Sb [I4/mcm, No. 140] by GGA-PBE → conventional cell volume (32 atoms) 932.8 Å³
Rb3BiSc2Se6 [C2/m] by r2SCAN+rVV10 → conventional cell volume (Z = 2) 687.4 Å³
CoSbS [P213, No. 198] by GGA-PBEsol → conventional cell volume (12 atoms) 190.6 Å³
cesium rubidium gallium sulfide Cs3RbGa4S8 [C2, No. 5] by r²SCAN → conventional cell volume 988.3 Å³, number of atoms in the cell 32
C7H4I2Se [P21/m, No. 11] by PET-MAD-S 1.6+D3(BJ) (machine-learned potential) → conventional cell volume 444.7 Å³, number of atoms in the cell 28
CaY2Ag3In3 intermetallic [Amm2, No. 38] by r²SCAN → conventional cell volume (Z = 2) 421.0 Å³, volume per atom 23.39 Å³
spessartine (Mn3Al2Si3O12) by PBE+D3 (remark: D3 may have made this false) → conventional cell volume (Z = 8) 1576 Å³
sodium arsenide Na3As [Fm-3m, No. 225] by GGA-PBEsol → conventional cell volume (16 atoms) 356.6 Å³, volume per atom 22.29 Å³